- HoFeO3 (Pnma), (001) surface, ending in O over 2 O and Ho, from the bulk band edges: r2SCAN+U (remark: 4f levels left out) surface ionization potential 5.48 eV
- Dy3CuGeS7 (P6_3, hexagonal), (10-10) face, terminated by S over S and Dy, from the bulk band edges: HSE06 (remark: 4f levels left out) surface ionization potential 6.29 eV
- B2S2O9 (C2, monoclinic), (001) face, terminated by O over SO, from the bulk band edges: HSE06 surface ionization potential 10.78 eV
- AgCuAl2Se4 (I-42m, tetragonal), (100) face, 5.6 Å film: PBEsol surface ionization potential 5.57 eV
- K2MgH4 (I4/mmm, tetragonal), (001) face, 13.4 Å film: BEEF-vdW surface ionization potential 3.90 eV
- lithium chloride (F-43m, cubic), (110) face, 11.5 Å film: r2SCAN surface ionization potential 7.89 eV
- SnGe4Si (Cm, monoclinic), (010) face, 8.2 Å film, hydrogen-capped: GAM surface ionization potential 4.43 eV
- monoclinic strontium cobalt tungstate, (001) face, terminated by half a layer of Sr over O, from the bulk band edges: r2SCAN+U surface ionization potential 3.56 eV
- wurtzite AlSb (P63mc), (21-30) surface, ending in AlSb over AlSb, from the bulk band edges: HSE06 surface ionization potential 5.07 eV; vs experimental value: AlSb (phase not stated): surface ionisation energy = 5.22 eV (photothreshold)
- Ca2GeS4 (Fddd, orthorhombic), (001) face, 7.5 Å film: r2SCAN+D3(BJ) surface ionization potential 6.51 eV
- Ca2Zr7O16 (R-3), (11-23) surface, ending in 5 O over 3 O, from the bulk band edges: r2SCAN surface ionization potential 6.85 eV
- LaCuTeSe (P21/c), (112) surface, ending in Te (out of La2CuTeSe) over La2CuSe (out of La2CuTeSe) and Se, from the bulk band edges: HSE06 surface ionization potential 5.15 eV
- Sr3GaRhO6 (R-3c, rhombohedral), (01-12) face, terminated by half a layer of SrGa over O, from the bulk band edges: HSE06 surface ionization potential 4.04 eV
- Rb2Cu(H2P2O7)2·2H2O (P-1, triclinic), (100) face, terminated by H (out of HO) over O (out of HO) and Rb, from the bulk band edges: r2SCAN surface ionization potential 5.41 eV
- TlCuHfS3 (Cmcm, orthorhombic), (010) face: r2SCAN surface ionization potential 3.91 eV
- Cu2HfS3 (P2_1/m, monoclinic), (100) face, 12.1 Å film: r2SCAN+D3(BJ)-ATM surface ionization potential 5.03 eV
- Rb4P21I (Cmcm, orthorhombic), (010) face, terminated by half a layer of Rb over P, from the bulk band edges: r2SCAN+rVV10 surface ionization potential 4.27 eV
- YBiZrO4Se (R3m), (11-20) surface: r2SCAN+rVV10 surface ionization potential 5.24 eV
- PbSnSTe (P21/m), (010) surface, 6.5 Å film: LDA surface ionization potential 4.82 eV
- Sr4Zn3F14 (P-62m), (10-10) surface, ending in Zn over 2 F, from the bulk band edges: r2SCAN surface ionization potential 7.48 eV
- LuCu2O4 (I4_1/a, tetragonal), (110) face, terminated by O over Lu, from the bulk band edges: HSE06 surface ionization potential 6.67 eV
- TiGe2O6 (C2/c), (110) surface, ending in O over O and Ti, from the bulk band edges: HSE06 surface ionization potential 8.80 eV
- Sc2O2Te (I4/mmm), (103) surface, ending in O over Sc2Te, from the bulk band edges: HSE06 surface ionization potential 4.50 eV
- CdPo (F-43m), (110) surface, 9.5 Å film: TASK surface ionization potential 5.13 eV
- HfSnGe2O8 (Cmmm, orthorhombic), (010) face, 9.9 Å film: r2SCAN surface ionization potential 7.35 eV
- LiCu5Ta2Te8 (P-4m2, tetragonal), (001) face: r2SCAN surface ionization potential 4.78 eV
- RbIrTe2 (R-3m, rhombohedral), (11-20) face, 8.2 Å film: PBEsol surface ionization potential 3.37 eV
- BaSr2GaO4F (I4/mcm, tetragonal), (100) face, terminated by Sr over 2 O, from the bulk band edges: r2SCAN surface ionization potential 1.85 eV
- GaSb3O6 (Cc, monoclinic), (010) face: r2SCAN surface ionization potential 6.60 eV
- half-Heusler TiCoAs, (100) face, terminated by half a layer of Co over TiAs, from the bulk band edges: r2SCAN surface ionization potential 4.44 eV
- orthorhombic disilver chromate, (010) face, no spin: r2SCAN surface ionization potential 6.52 eV
- yttrium diselenide (P2_1/c, monoclinic), (001) face, terminated by YSe2 over YSe2, from the bulk band edges: HSE06 surface ionization potential 4.82 eV